First-principles data

According to DFT (r2SCAN), tetragonal thallium indium ditelluride has a unit cell volume (16 atoms) of 545.8 Å³ and a volume per atom of 34.11 Å³.
According to r2SCAN+SOC, Sr4GeTe5 (I4/mmm) has a cell volume V of 716.2 Å³ and a number of formula units Z of 2.
At the Stillinger-Weber (force field) level, Cd2SeS (R3m) shows a conventional cell volume (hexagonal axes) of 314.8 Å³ and a number of formula units Z of 3.
According to DFT (LDA), TlK2AsI6 (R3) has a volume of the unit cell (hexagonal axes, Z = 3) of 1198 Å³.
At the DFT (PBE) level, Ga2InScO6 (R3) shows a conventional cell volume (hexagonal axes, Z = 3) of 340.3 Å³.
At the DFT (PBE) level, MnBaLiO4 (P63) shows a unit cell volume of 216.6 Å³ and a number of atoms in the cell of 14.
According to DFT (r2SCAN), Ga3Ni2Co2Mg (P4/mmm) has a unit-cell volume (8 atoms) of 98.16 Å³ and a volume per atom of 12.27 Å³.
According to r2SCAN+U, CrCu3F12 (P21/m) has a unit cell volume of 376.6 Å³, a number of atoms in the cell of 32 and a volume per atom of 11.77 Å³.
According to DFT (PBEsol), Cu3Fe2Ge (P63/mmc) has a unit cell volume (Z = 2) of 145.0 Å³.
According to DFT (r2SCAN), AuLaCaSi3 (Fmmm) has a unit cell volume (Z = 8) of 1049 Å³.
At the SCAN level, NiTiGe half-Heusler shows a cell volume V (Z = 4) of 175.0 Å³ and a volume per atom of 14.58 Å³.
At the DFT (PBEsol) level, AlCo5Si2 (P4/mmm) shows a volume of the unit cell of 84.88 Å³ and a number of atoms in the cell of 8.
According to PET-OMat-S (machine-learned potential), Cs3Bi2Br9 (P-3m1) has a unit-cell volume (14 atoms) of 592.3 Å³.
According to DFT (PBE), Na2NiF6 (Fm-3m) has a volume of the unit cell of 454.5 Å³, a number of formula units Z of 4 and a volume per atom of 12.62 Å³.
At the PW91 level, W2GeSi3 (Amm2) shows a conventional cell volume of 169.8 Å³ and a number of formula units Z of 2.
At the DFT (r2SCAN) level, ScSiO3 (P-31m) shows a volume of the conventional unit cell (Z = 2) of 129.6 Å³.
According to GFN1-xTB (tight binding), PbGe8C (R3m) has a cell volume (hexagonal axes, 30 atoms) of 701.1 Å³.
At the DFT (r2SCAN) level, HfAl4Ba5O13 (P63/mmc) shows a unit cell volume of 651.8 Å³, a number of formula units Z of 2 and a volume per atom of 14.17 Å³.
At the SevenNet-0+D3(BJ) (machine-learned potential) level, AlGaAsSb (P3m1) shows a unit cell volume (12 atoms) of 307.9 Å³.
According to DFT (r2SCAN), Re7Sr4O28Cl (P1) has a cell volume V of 783.6 Å³, a number of formula units Z of 1 and a volume per atom of 19.59 Å³.
At the DFT (r2SCAN) level, Ba2Zn3AlSn4 (P-4m2) shows a volume of the unit cell (Z = 1) of 260.0 Å³.
At the DFT (r2SCAN) level, MnV2O6 (C222) shows a unit cell volume of 348.1 Å³, a number of atoms in the cell of 18 and a volume per atom of 19.34 Å³.
According to DFT (r2SCAN), GaNiCa2 (R3m) has a unit cell volume (hexagonal axes, 12 atoms) of 327.4 Å³.
According to PBE+U, V4Rb2O7 (P-31m) has a volume of the unit cell of 179.0 Å³ and a number of formula units Z of 1.
According to MEAM (force field), hcp titanium has a unit cell volume of 35.22 Å³ and a number of atoms in the cell of 2.
At the r2SCAN+rVV10 level, AlLi3As2 (Ibam) shows a volume of the unit cell (24 atoms) of 422.6 Å³ and a volume per atom of 17.61 Å³.
According to SCAN+rVV10, sodium metaborate (NaBO2) (I-42d) has a unit-cell volume of 133.6 Å³ and a number of atoms in the cell of 16.
At the PET-MAD-S 1.6 (machine-learned potential) level, BaAu2TiTe4 (I222) (remark: doubtful: it relaxed to a cell whose proportions differ from the given one's by over 8%) shows a volume of the unit cell (16 atoms) of 528.3 Å³.
According to DFT (r2SCAN), Ru2TiSi (Fm-3m) has a unit-cell volume of 211.7 Å³ and a number of formula units Z of 4.
At the MACE-MPA-0 (machine-learned potential) level, Li2TaNbO6 (R-3) shows a cell volume (hexagonal axes) of 330.7 Å³ and a number of formula units Z of 3.
At the DFT (r2SCAN) level, KCsGe2I6 (R3m) shows a cell volume (hexagonal axes, 30 atoms) of 1335 Å³.
At the DFT (r2SCAN) level, magnesium molybdate (MgMoO4) (F-43m) shows a cell volume V (Z = 4) of 622.6 Å³.